| compound | symmetry | method | result |
|---|---|---|---|
| Ag2O(SO4)2 | I41md | r2SCAN meta-GGA | shear modulus of elasticity 7 GPa; Young's modulus 18 GPa |
| HgZnI4 | I41cd | r2SCAN meta-GGA | shear modulus of elasticity 4 GPa; Young's modulus 11 GPa |
| DyMn2Ge2 | I4/mmm | r2SCAN meta-GGA | shear modulus of elasticity 51.5 GPa; Young's modulus 129 GPa; Poisson coefficient 0.25; density ρ 7.72 g/cc; hydrostatic bulk modulus 86.4 GPa; universal anisotropy 0.00 |
| Ag4ZnIn | C2/m | r2SCAN meta-GGA | shear modulus of elasticity 25.4 GPa; Young's modulus 69.9 GPa; Poisson coefficient 0.37; density ρ 9.64 g/cc; hydrostatic bulk modulus 93.1 GPa; universal anisotropy 6.3 |